Simulation summary

Crystal & Space group & Functional & Result \\
\hline
sodium hydrogen selenide & #40 & r2SCAN & conventional cell volume (Z = 4) 295.4 Å³ \\
AlCu4ScTiZn & #123 & r2SCAN & conventional cell volume 110.6 Å³; number of atoms in the cell 8; volume per atom 13.82 Å³ \\
AsO5Th3 & #12 & r2SCAN+rVV10 & conventional cell volume 576.0 Å³; number of atoms in the cell 36 \\
CuSScSe & #12 & r2SCAN & conventional cell volume 314.2 Å³; number of atoms in the cell 16 \\
MnFe4Al3 & P4/mmm & r2SCAN & conventional cell volume (8 atoms) 102.6 Å³ \\
WMo2 intermetallic & #69 & PBE & conventional cell volume 191.1 Å³; number of formula units Z 4 \\
MoW5 intermetallic & #65 & MACE-MPA-0 (machine-learned potential) & conventional cell volume 191.5 Å³; number of formula units Z 2 \\
Zn4S3Se & Pm & PET-MAD-S 1.6 (machine-learned potential) & conventional cell volume 326.1 Å³; number of formula units Z 2 \\
beryllium cadmium telluride (BeCd4Te5) & #82 & r2SCAN & conventional cell volume (20 atoms) 644.6 Å³; volume per atom 32.23 Å³ \\
gallium aluminum sulfide (GaAlS3) & #74 & optB88-vdW & conventional cell volume 372.3 Å³; number of atoms in the cell 20 \\
indium(I) bromide & #63 & AM05 & conventional cell volume (8 atoms) 253.3 Å³ \\
potassium lanthanum palladium oxide (KLaPdO3) & #12 & PBE & conventional cell volume 397.4 Å³; number of atoms in the cell 24; volume per atom 16.56 Å³ \\
cubic ClCsO4 & - & PBE & conventional cell volume 531.6 Å³; number of atoms in the cell 24 \\
ClF3Na4 & #221 & PBE+D3(BJ) & conventional cell volume 121.8 Å³; number of formula units Z 1 \\
LuMgAlSe4 & Imma & r2SCANh & conventional cell volume 676.2 Å³; number of formula units Z 4 \\
scandium rhodium telluride (ScRhTe) & #216 & r2SCAN & conventional cell volume 247.2 Å³; number of formula units Z 4; volume per atom 20.60 Å³ \\
spinel cadmium ferrite & #227 & r2SCAN+U+rVV10 & conventional cell volume 660.2 Å³; number of formula units Z 8 \\
Y3ZnC & Pnma & r2SCAN & conventional cell volume (20 atoms) 454.2 Å³ \\
scandium uranium oxide (ScUO4) & #15 & r2SCAN & conventional cell volume 292.8 Å³; number of formula units Z 4; volume per atom 12.20 Å³ \\
GdFeC2 & Amm2 & MACE-MPA-0 (machine-learned potential) & conventional cell volume 100.2 Å³; number of formula units Z 2 \\
VRh2Pd intermetallic & #123 & PBEsol & conventional cell volume (4 atoms) 53.95 Å³ \\
ReB2-type ruthenium diboride & - & PET-OMAD-S (machine-learned potential) & conventional cell volume 52.61 Å³; number of formula units Z 2 \\
potassium silver fluoride (K4AgF5) & #71 & HSE06 & conventional cell volume (20 atoms) 370.0 Å³; volume per atom 18.50 Å³ \\
Ni4Cu3 & I4/mmm & r2SCAN & conventional cell volume 152.4 Å³; number of atoms in the cell 14 \\